Computed values

[r2SCAN] Nb2FePtSn2 (space group I-42d), at 600 K: size of cubic forces relative to harmonic forces in per cent for classical thermal motion = 17, % of heat-carrying phonon scattering from 4ph processes = 5, wave-like tunneling share of κL in percent = 6
[r2SCAN+rVV10] GeSeS (space group P21/c, No. 14), at 300 K: size of cubic forces relative to harmonic forces in per cent for classical thermal motion = 17, % of heat-carrying phonon scattering from 4ph processes = 11, wave-like tunneling share of κL in percent = 3
[r2SCAN+U] V2(SO4)3 (space group C2/c, No. 15), at 300 K: size of cubic forces relative to harmonic forces in per cent for classical thermal motion = 14
[r2SCAN] Ca2Mg(CO3)3 (space group P31c, No. 159), at 300 K: size of cubic forces relative to harmonic forces in per cent for classical thermal motion = 13
[r2SCAN] Cs2HfGe3O9 (space group P63/m, No. 176), at 300 K: size of cubic forces relative to harmonic forces in per cent for classical thermal motion = 16, % of heat-carrying phonon scattering from 4ph processes = 22, wave-like tunneling share of κL in percent = 29
[r2SCAN+U] Rb2NiF4 (space group I4/mmm), at 300 K: size of cubic forces relative to harmonic forces in per cent for classical thermal motion = 27, % of heat-carrying phonon scattering from 4ph processes = 9, wave-like tunneling share of κL in percent = 7
[r2SCAN+rVV10] ScSbSe3 (space group P21/m, No. 11), at 600 K: size of cubic forces relative to harmonic forces in per cent for classical thermal motion = 27, % of heat-carrying phonon scattering from 4ph processes = 8, wave-like tunneling share of κL in percent = 8
[r2SCAN+rVV10] I-Cu2WS4, at 300 K: size of cubic forces relative to harmonic forces in per cent for classical thermal motion = 17, % of heat-carrying phonon scattering from 4ph processes = 11, wave-like tunneling share of κL in percent = 2
[r2SCAN+U] MgCoGe2O6 (space group P-1, No. 2), at 600 K: size of cubic forces relative to harmonic forces in per cent for classical thermal motion = 22, % of heat-carrying phonon scattering from 4ph processes = 7, wave-like tunneling share of κL in percent = 12
[r2SCAN] CaAsP (space group C2), at 600 K: size of cubic forces relative to harmonic forces in per cent for classical thermal motion = 27, % of heat-carrying phonon scattering from 4ph processes = 8, wave-like tunneling share of κL in percent = 10
[r2SCAN] Sm2ReO5 (space group P4/n, No. 85), at 600 K: size of cubic forces relative to harmonic forces in per cent for classical thermal motion = 21, % of heat-carrying phonon scattering from 4ph processes = 9, wave-like tunneling share of κL in percent = 25
[r2SCAN] BaCuO2(O2) (space group P-1, No. 2), at 300 K: size of cubic forces relative to harmonic forces in per cent for classical thermal motion = 19
[r2SCAN] Cu2BeSiS4 (space group I-42m, No. 121), at 600 K: size of cubic forces relative to harmonic forces in per cent for classical thermal motion = 25, % of heat-carrying phonon scattering from 4ph processes = 20, wave-like tunneling share of κL in percent = 6
[r2SCAN+U] ZnNiFe4O8 (space group R3m, No. 160), at 600 K: size of cubic forces relative to harmonic forces in per cent for classical thermal motion = 25, % of heat-carrying phonon scattering from 4ph processes = 11, wave-like tunneling share of κL in percent = 24
[r2SCAN+rVV10] BiCdSe2Br (space group Pnma, No. 62), at 300 K: size of cubic forces relative to harmonic forces in per cent for classical thermal motion = 20, % of heat-carrying phonon scattering from 4ph processes = 9, wave-like tunneling share of κL in percent = 25
[r2SCAN] BaSn3O4 (space group P-62c, No. 190), at 600 K: size of cubic forces relative to harmonic forces in per cent for classical thermal motion = 26, % of heat-carrying phonon scattering from 4ph processes = 14, wave-like tunneling share of κL in percent = 15
[r2SCAN] YZnPO (space group R-3m, No. 166), at 300 K: size of cubic forces relative to harmonic forces in per cent for classical thermal motion = 18, % of heat-carrying phonon scattering from 4ph processes = 7, wave-like tunneling share of κL in percent = 2
[r2SCAN] Cm6HfO12 (space group R-3, No. 148), at 600 K: size of cubic forces relative to harmonic forces in per cent for classical thermal motion = 23, % of heat-carrying phonon scattering from 4ph processes = 8, wave-like tunneling share of κL in percent = 18
[r2SCAN+U] o-HoMnO3, at 600 K: size of cubic forces relative to harmonic forces in per cent for classical thermal motion = 21, % of heat-carrying phonon scattering from 4ph processes = 14, wave-like tunneling share of κL in percent = 22
[r2SCAN] CeOs4P12 (space group Im-3), at 300 K: size of cubic forces relative to harmonic forces in per cent for classical thermal motion = 12, % of heat-carrying phonon scattering from 4ph processes = 3, wave-like tunneling share of κL in percent = 1
[r2SCAN] scheelite-type HoVO4, at 600 K: size of cubic forces relative to harmonic forces in per cent for classical thermal motion = 20, % of heat-carrying phonon scattering from 4ph processes = 6, wave-like tunneling share of κL in percent = 15
[r2SCAN+rVV10] Ba2InAlSe5 (space group Cmc21, No. 36), at 300 K: size of cubic forces relative to harmonic forces in per cent for classical thermal motion = 20, % of heat-carrying phonon scattering from 4ph processes = 13, wave-like tunneling share of κL in percent = 19
[r2SCAN+rVV10] Rb2LiVS4 (space group Fddd), at 300 K: size of cubic forces relative to harmonic forces in per cent for classical thermal motion = 20, % of heat-carrying phonon scattering from 4ph processes = 27, wave-like tunneling share of κL in percent = 27
[r2SCAN] Hf3Ni4Sb2As2 (space group I-42m, No. 121), at 300 K: size of cubic forces relative to harmonic forces in per cent for classical thermal motion = 14, % of heat-carrying phonon scattering from 4ph processes = 2, wave-like tunneling share of κL in percent = 2
[r2SCAN] TlPt2S3 (space group P-3m1), at 300 K: size of cubic forces relative to harmonic forces in per cent for classical thermal motion = 16, % of heat-carrying phonon scattering from 4ph processes = 11, wave-like tunneling share of κL in percent = 7
[r2SCAN] TiFe4Si3 (space group P4/mmm, No. 123), at 600 K: size of cubic forces relative to harmonic forces in per cent for classical thermal motion = 14, % of heat-carrying phonon scattering from 4ph processes = 15, wave-like tunneling share of κL in percent = 2
[r2SCAN] Hg-1212 (Ba2CaCu2HgO6), at 300 K: size of cubic forces relative to harmonic forces in per cent for classical thermal motion = 22, % of heat-carrying phonon scattering from 4ph processes = 10, wave-like tunneling share of κL in percent = 9
[r2SCAN] YAgW2O8 (space group C2/m, No. 12), at 600 K: size of cubic forces relative to harmonic forces in per cent for classical thermal motion = 20, % of heat-carrying phonon scattering from 4ph processes = 19, wave-like tunneling share of κL in percent = 54
[r2SCAN+rVV10] 1T-PtTe2, at 300 K: size of cubic forces relative to harmonic forces in per cent for classical thermal motion = 18, % of heat-carrying phonon scattering from 4ph processes = 7, wave-like tunneling share of κL in percent = 0.00
[r2SCAN] BaNbO2N (space group P4mm, No. 99), at 300 K: size of cubic forces relative to harmonic forces in per cent for classical thermal motion = 14, % of heat-carrying phonon scattering from 4ph processes = 6, wave-like tunneling share of κL in percent = 3
[r2SCAN+U] Ni2NbBO6 (space group Pnma, No. 62), at 300 K: size of cubic forces relative to harmonic forces in per cent for classical thermal motion = 13, % of heat-carrying phonon scattering from 4ph processes = 3, wave-like tunneling share of κL in percent = 5
[r2SCAN+rVV10] ordered HfSe1.5S0.5 (space group P-3m1, No. 164), at 300 K: size of cubic forces relative to harmonic forces in per cent for classical thermal motion = 17, % of heat-carrying phonon scattering from 4ph processes = 6, wave-like tunneling share of κL in percent = 3